First-principles data

Tl₂Ni(CN)₄ (space group P2₁/c) was studied in r²SCAN, where its C 2p electron count per atom (filled states) equals 2.5, its DOS-weighted average of E − E_VBM over occupied C 2p states equals -3.71 eV, its N 2p electron count per atom (filled states) equals 3.6 and its DOS-weighted average of E − E_VBM over occupied N 2p states equals -3.11 eV. Within r²SCAN, Ti₄Ga₃ intermetallic (space group P6₃/m) is found to have a Ti 3d electron count per atom (filled states) of 3.0, a centroid of the occupied Ti 3d PDOS (EF = 0) of -1.44 eV, a Ga 4s electron count per atom (filled states) of 1.1, a centroid of the occupied Ga 4s PDOS (EF = 0) of -6.88 eV, a Ga 4p electron count per atom (filled states) of 2.4 and a centroid of the occupied Ga 4p PDOS (EF = 0) of -3.13 eV. TlMnZrTe₃ (thallium manganese zirconium telluride) (space group Cmcm) was studied in r²SCAN+rVV10, where its magnetic moment at the Mn site equals 4.07 μ_B and its magnetic moment at the Zr site equals -0.33 μ_B. Within r²SCAN+rVV10, a film of CuAu₃(110) on InP(110) (remark: this method failed a lab check: work of separation) is found to have a work per unit area to separate the interface into two free surfaces of 1.70 J/m^2. avogadrite (KBF₄) was studied in r²SCAN, where its average net Bader charge per K atom equals 0.93 e, its average net Bader charge per B atom equals 2.52 e and its average net Bader charge per F atom equals -0.86 e. Ti₂W₂Mn intermetallic (space group I4/mmm) was studied in r²SCAN, where its bulk modulus B0 equals 153 GPa. Within PET-OMat-S (machine-learned potential), the neutral Tb vacancy in NaTbS₂ (sodium terbium sulfide) (space group R3̄m) (28-atom supercell, elemental reference states) is found to have a formation energy E_f of 9.44 eV. ZnGe₂F₆ (space group C2/c) was studied in r²SCAN+rVV10 shifted to the HSE06 gap, where its index of refraction along b at a wavelength of 589 nm equals 1.58, its refractive index along c* at a wavelength of 589 nm equals 1.59 and its refractive index for 589 nm light polarised parallel to the a-axis equals 1.61. ScTi₂N (scandium titanium nitride) (space group Cmmm) was studied in r²SCAN+SOC, where its formation energy equals -1.04 eV atom⁻¹. Ba2ZnAsN (space group P21/m) was studied in r²SCAN+rVV10, where its stiffness coefficient c44 equals 31.2 GPa, its stiffness coefficient c55 equals 24.1 GPa, its stiffness coefficient c66 equals 20.6 GPa, its stiffness coefficient c15 equals 1.4 GPa, its stiffness coefficient c25 equals 0.5 GPa and its stiffness coefficient c35 equals 9.0 GPa. A chemically disordered alloy of Ca(V₀.₇₅Rh₀.₂₅)₂O₄ (space group P2₁/c) was studied in r²SCAN+U, where its mixing energy equals 1.4 meV/atom, its regular-solution coefficient of the mixing energy equals 0.026 eV per shared site, its ρ equals 5.16 g cm⁻³ and its deviation from Vegard's law, (V − V_Vegard)/V_Vegard equals 0.1 %. CaZr3N4 (space group P63/mmc) was studied in BEEF-vdW, where its electronic DOS in a window of about ±0.4 eV centered on the Fermi energy equals 0.263 states/eV per atom. Within r²SCAN, Pr2Cu2O5 (space group Pbam) (at 300 K) is found to have a percentage ratio of third-order to harmonic forces under classical thermal sampling of 16, a four-phonon share of heat-carrying phonon scattering in per cent of 9 and a wave-like tunneling share of κL in percent of 19. CaW₂O₆ (calcium tungsten oxide) (space group P1) was studied in r²SCAN+U, where its largest sphere-integrated spin magnetic moment equals 0.72 μ_B. Within r²SCAN+U, CaMoF5 (space group P21/c) is found to have an E above hull of 37 meV/atom and a ρ of 3.56 g cm⁻³. Within r²SCAN+U, Cr₂P₅O₁₅ (space group P2/c) is found to have a formation energy of -2.35 eV atom⁻¹.